quartz-type BPO4 in P3121 was studied in DFT-HSE06, where its calculated direct band gap equals 9.49 eV and its calculated Eg^SOC equals 9.35 eV.

TcI2F2 in Immm was studied in r2SCAN+rVV10, where its calculated direct band gap equals 0.92 eV and its calculated Eg^SOC equals 0.84 eV.

Within DFT-HSE06, triclinic LiFeMo2O8 in P-1 is found to have a calculated direct band gap of 3.84 eV.

tetragonal FrTl2NbS4 in I-42m was studied in DFT-HSE06, where its calculated direct band gap equals 3.24 eV, its calculated Eg^SOC equals 3.03 eV and its calculated min. direct gap (incl. SOC) equals 3.11 eV.

Within DFT-HSE06, rhombohedral Bi3Cu2Sb3O14 in R-3m is found to have a calculated direct band gap of 2.05 eV.

Within DFT-HSE06, tetragonal Ba2InO3F in P4/nmm is found to have a calculated direct band gap of 4.47 eV, a crystallographic density Dx of 6.25 g/cm3 and an energy relative to competing phases of -14 meV per atom.

hexagonal K2OsO3 in P63/m was studied in DFT-HSE06, where its calculated direct band gap equals 3.24 eV.

orthorhombic Br3Cl in Amm2 was studied in DFT-HSE06, where its calculated direct band gap equals 2.73 eV.

LiAlS3O6Cl4 in Pnma was studied in DFT-HSE06, where its calculated direct band gap equals 4.09 eV and its calculated Eg^SOC equals 4.08 eV.

Within DFT-HSE06, trigonal BaPtUO6 in P-31c is found to have a calculated direct band gap of 3.03 eV, a calculated Eg^SOC of 2.81 eV and a calculated min. direct gap (incl. SOC) of 2.81 eV.

monoclinic C7H8CdN4O5S in P21 was studied in r2SCAN+rVV10, where its calculated direct band gap equals 3.82 eV.

Within DFT-HSE06, K3RuH7 in Fmm2 is found to have a calculated direct band gap of 4.13 eV and a calculated Eg^SOC of 4.08 eV.